formula	symmetry	system	functional	remark	result
HP3-SiS₂	-	F_S center	DD-RSH-CAM	-	E(+/0) - E_VBM 2.42 eV; E_CBM - E(+/0) 2.49 eV; E(0/-) - E_VBM 3.52 eV; E_CBM - E(0/-) 1.39 eV; E(-/2-) - E_VBM 4.72 eV; E_CBM - E(-/2-) 0.19 eV
Cd₄MgTe₅	I-4m2, No. 119	Cd_Te center, Wyck. 2c, x/a = 0, y/b = 0.5, z/c = 0.25	DD-RSH-CAM	-	E(2+/+) - E_VBM 1.37 eV; E_CBM - E(2+/+) 0.94 eV; E(+/0) - E_VBM 1.38 eV; E_CBM - E(+/0) 0.93 eV; E(0/-) - E_VBM 1.99 eV; E_CBM - E(0/-) 0.32 eV
alpha-Sb₂Te₃	-	Taᵢ center	HSE06 hybrid DFT	-	E(3+/2+) - E_VBM 0.30 eV; E_CBM - E(3+/2+) 0.15 eV
wolframite-type TaScO₄	-	Oᵢ center	r2SCAN with HSE06 band edges	-	E(0/2-) - E_VBM 2.58 eV; E_CBM - E(0/2-) 3.23 eV
Sb₂S₆O₂₁	P-1, No. 2	Mg_Sb center, Wyckoff position 2i (0.24, 0.08, 0.74)	r2SCAN+rVV10 with HSE06 band edges	further charges may be stable	E(0/-) - E_VBM 1.99 eV; E_CBM - E(0/-) 3.99 eV
Hf₃Sr₂O₈	C2/m, No. 12	Fe_Hf center, Wyckoff site 4h, x = 0, y = 0.26, z = 0.5	HSE06 hybrid DFT	-	E(+/0) - E_VBM 1.15 eV; E_CBM - E(+/0) 4.81 eV; E(0/-) - E_VBM 1.29 eV; E_CBM - E(0/-) 4.66 eV; E(-/2-) - E_VBM 3.74 eV; E_CBM - E(-/2-) 2.21 eV
Ga₂SrAs₂	P2/m, No. 10	C_As center, crystallographic site 2n, (x, y, z) = (0.24, 0.5, 0.02)	HSE06 hybrid DFT	-	E(0/-) - E_VBM 0.01 eV; E_CBM - E(0/-) 0.81 eV
O₀.₇₁₄₃Nb₀.₂₈₅₇ glass	-	Fᵢ center, average over sites	HSE06 hybrid DFT	this method failed its lab check; a learned potential made the glass	E(0/-) - E_VBM 0.91 eV; E_CBM - E(0/-) 3.41 eV
ferroelectric NbLiO₃	-	La_Li center	HSE06 hybrid DFT	further charges may be stable	E(3+/2+) - E_VBM 0.70 eV; E_CBM - E(3+/2+) 4.42 eV; E(2+/+) - E_VBM 4.28 eV; E_CBM - E(2+/+) 0.84 eV
SnCaO₃	Pnma, No. 62	Sn_Ca center	HSE06 hybrid DFT	further charges may be stable	E(2+/0) - E_VBM 3.17 eV; E_CBM - E(2+/0) 1.02 eV
rhombohedral AlBiO₃	-	Biᵢ center	HSE06 hybrid DFT	further charges may be stable	E(3+/+) - E_VBM 3.07 eV; E_CBM - E(3+/+) 1.07 eV; E(+/-) - E_VBM 3.45 eV; E_CBM - E(+/-) 0.69 eV
ICl₃	P2₁/c, No. 14	Se_Cl center, 4e Wyckoff site, (x, y, z) = (0.29, 0.08, 0.32)	r2SCAN+rVV10 with HSE06 band edges	-	E(+/0) - E_VBM 0.96 eV; E_CBM - E(+/0) 1.93 eV; E(0/-) - E_VBM 1.66 eV; E_CBM - E(0/-) 1.23 eV
O₀.₆Al₀.₄ glass	-	P_Al center, average over sites	HSE06 hybrid DFT	this method failed its lab check; a learned potential made the glass	E(2+/0) - E_VBM 3.16 eV; E_CBM - E(2+/0) 2.30 eV
beta-MgSO₄	-	Cuᵢ center	HSE06 hybrid DFT	further charges may be stable	E(2+/+) - E_VBM 1.91 eV; E_CBM - E(2+/+) 5.93 eV; E(+/-) - E_VBM 5.98 eV; E_CBM - E(+/-) 1.86 eV
amorphous Si3N4	-	interstitial Fe, mean over sites	r2SCAN meta-GGA	the same calculation in HSE06 failed its lab check in oxides; a learned potential made the glass	E(3+/2+) - E_VBM -0.86 eV; E(2+/+) - E_VBM 0.94 eV; E(+/0) - E_VBM 1.90 eV
cubic Mg₂Ge	-	Li_Mg center	DD-RSH-CAM	-	E(0/-) - E_VBM 0.02 eV; E_CBM - E(0/-) 0.46 eV